First-principles data

Formula & Space group & Functional & Result & experiment \\
\hline
kiddcreekite Cu6SnWS8 & - & DFT-r2SCAN & shear modulus 25.3 GPa; Young's modulus 66.9 GPa; transverse contraction ratio 0.32; mass per unit volume 4.95 g/cm3; incompressibility K 63.5 GPa; A^U 0.51 & density 4.88 g/cm³ (kiddcreekite) \\
orthorhombic cobalt nickel germanide (Co2Ni4Ge3) & Pnma, #62 & DFT-r2SCAN & shear modulus 59 GPa; Young's modulus 159 GPa & - \\
trigonal magnesium zinc oxide (Mg2ZnO3) & P-3m1, #164 & r2SCAN+U & shear modulus 104 GPa; Young's modulus 261 GPa & - \\
tetragonal BaIn2Al2 intermetallic & I4/mmm, #139 & DFT-r2SCAN & shear modulus 32.2 GPa; Young's modulus 78.9 GPa; transverse contraction ratio 0.23; mass per unit volume 5.25 g/cm3; incompressibility K 47.8 GPa; A^U 0.15 & - \\
tetragonal copper gold indium telluride (CuAuIn2Te4) & I-4, #82 & r2SCAN+rVV10 & shear modulus 18.1 GPa; Young's modulus 48.7 GPa; transverse contraction ratio 0.34; mass per unit volume 6.65 g/cm3; incompressibility K 51.9 GPa; A^U 0.84 & - \\
melilite-type Er2Be2GeO7 & - & DFT-r2SCAN & shear modulus 91 GPa; Young's modulus 231 GPa & - \\
trigonal barium calcium antimonide (BaCa2Sb2) & P-3m1, #164 & r2SCAN+rVV10 & shear modulus 18.9 GPa; Young's modulus 47.7 GPa; transverse contraction ratio 0.26; mass per unit volume 3.98 g/cm3; incompressibility K 32.6 GPa; A^U 0.43 & - \\
cubic La4PtAl12 intermetallic & Im-3m, #229 & DFT-r2SCAN & shear modulus 62.3 GPa; Young's modulus 148 GPa; transverse contraction ratio 0.19; mass per unit volume 5.03 g/cm3; incompressibility K 78.6 GPa; A^U 0.03 & - \\
trigonal rubidium thallium bromide (Rb3Tl2Br9) & P-3m1, #164 & r2SCAN+rVV10 & shear modulus 6.8 GPa; Young's modulus 18.2 GPa; transverse contraction ratio 0.35; mass per unit volume 4.82 g/cm3; incompressibility K 19.6 GPa; A^U 1.8 & - \\
ZrNi2B2 & I4/mmm & DFT-r2SCAN & shear modulus 152 GPa; Young's modulus 378 GPa; transverse contraction ratio 0.24; mass per unit volume 7.43 g/cm3; incompressibility K 245 GPa; A^U 0.29 & - \\
monoclinic Ba4Pd intermetallic & P2/m, #10 & r2SCAN+rVV10 & shear modulus 5.7 GPa; Young's modulus 14.4 GPa; transverse contraction ratio 0.27; mass per unit volume 4.15 g/cm3; incompressibility K 9.9 GPa; A^U 4.1 & - \\
monoclinic RbBe2P3O10 & C2/c, #15 & DFT-r2SCAN & shear modulus 27.9 GPa; Young's modulus 68.9 GPa; transverse contraction ratio 0.24; mass per unit volume 2.80 g/cm3; incompressibility K 41.5 GPa; A^U 0.69 & - \\